Crystal & Symmetry & Functional & Remark & Result \\
\hline
RbSc(CO$_3$)$_2$ & R$\bar{3}$ & r2SCAN meta-GGA & - & volume of the conventional unit cell (hexagonal axes) 407.1 Å³; number of atoms in the cell 30 \\
Ag$_7$In & Fm$\bar{3}$m & revTPSS & - & cell volume V (Z = 4) 549.9 Å³ \\
Fe$_4$RhIr & C2/m & r2SCAN meta-GGA & - & unit cell volume 155.0 Å³; number of atoms in the cell 12 \\
LiAg$_2$Ge & Fm$\bar{3}$m & r2SCAN meta-GGA & - & unit cell volume (Z = 4) 257.4 Å³ \\
Ti$_8$WSb$_2$ & Immm & r2SCAN meta-GGA & - & unit cell volume (22 atoms) 395.3 Å³; volume per atom 17.97 Å³ \\
BiInO3 & Pnma & r2SCAN meta-GGA & - & volume of the conventional unit cell (20 atoms) 290.6 Å³ \\
Bi2SSeTe & R3m, No. 160 & DFT-LDA & - & cell volume V (hexagonal axes) 421.8 Å³; number of atoms in the cell 15 \\
Li$_{10}$Rh$_2$H$_7$ & P$\bar{3}$m1 & DFT (PBEsol) & - & unit cell volume 174.2 Å³; number of formula units Z 1 \\
Sm$_3$Sc$_3$Pd$_2$Pt & P$\bar{6}$2m & r2SCAN meta-GGA & - & cell volume V (Z = 1) 210.9 Å³ \\
Hf4Ir2In5 & P2/m & r2SCAN meta-GGA & - & unit cell volume 230.2 Å³; number of atoms in the cell 11 \\
rutile PbO$_2$ & - & r2SCAN meta-GGA & - & unit cell volume (Z = 2) 84.60 Å³ \\
Y$_6$Sc$_2$CN & P4/mmm & r2SCAN meta-GGA & - & unit cell volume (Z = 1) 245.7 Å³ \\
LuBiO$_2$I$_2$ & P4mm & r2SCAN+D3(BJ) & - & conventional cell volume (Z = 1) 141.8 Å³ \\
LaAu4Zn9 & I4/mcm & r2SCAN meta-GGA & - & unit cell volume (Z = 4) 937.4 Å³; volume per atom 16.74 Å³ \\
CmCl$_3$ & P6$_3$/m & r2SCAN meta-GGA & - & conventional cell volume 201.4 Å³; number of atoms in the cell 8 \\
Ca$_2$YTcO$_6$ & P2$_1$/c & r2SCAN meta-GGA & - & unit cell volume 255.8 Å³; number of atoms in the cell 20 \\
NiAs-type NbS & - & optPBE-vdW & - & conventional cell volume (4 atoms) 63.45 Å³ \\
Cu3SnO4 & C2/m & r2SCAN+U & - & unit cell volume 201.6 Å³; number of formula units Z 2 \\
NaLiTa$_2$S$_4$ & P$\bar{3}$m1 & TM & - & unit cell volume 130.4 Å³; number of formula units Z 1 \\
AuMnSb & I$\bar{4}$m2 & SevenNet-0 (machine-learned potential) & doubtful & unit cell volume (6 atoms) 135.1 Å³ \\
AuIn$_2$AsTe$_2$ & I$\bar{4}$m2 & DFT (PBEsol) & - & volume of the unit cell 372.0 Å³; number of atoms in the cell 12; volume per atom 31.00 Å³ \\
In$_2$SbAs & P$\bar{4}$m2 & r2SCAN+rVV10 & - & conventional cell volume 125.3 Å³; number of formula units Z 1 \\
Ba$_2$NiAg$_3$Si$_2$ & P3m1 & DFT (PBEsol) & - & unit cell volume (Z = 1) 184.4 Å³ \\
CdSc$_2$S$_4$ & Aem2 & DFT-LDA & - & unit cell volume 685.6 Å³; number of atoms in the cell 28 \\
Ba2Cu4Sn3Bi & P-4m2 & HISS & - & unit-cell volume 242.5 Å³; number of atoms in the cell 10; volume per atom 24.25 Å³ \\
C$_{12}$H$_{12}$CdN$_{12}$ & P$\bar{1}$ & r2SCAN+rVV10 & - & cell volume 403.7 Å³; number of formula units Z 1 \\
ZnGaNO & Pmc2$_1$ & HSE06 hybrid DFT & - & unit cell volume (Z = 2) 93.94 Å³ \\
Zr$_3$TaFe$_4$ & P4/mmm & r2SCAN meta-GGA & - & volume of the unit cell (8 atoms) 125.1 Å³ \\
TiCo$_2$IrSi$_5$ & P3m1 & DFT (PBEsol) & - & conventional cell volume (Z = 1) 125.4 Å³ \\
CaSnSb$_2$ & I$\bar{4}$2d & PET-OMAD-S (machine-learned potential) & - & volume of the conventional unit cell (16 atoms) 557.7 Å³ \\
HfTaNb & P3m1 & DFT (PBEsol) & - & volume of the conventional unit cell (Z = 1) 56.19 Å³ \\
Pb(SO$_4$)F$_2$ & P2$_1$/c & r2SCAN+rVV10 & - & unit cell volume (32 atoms) 418.9 Å³ \\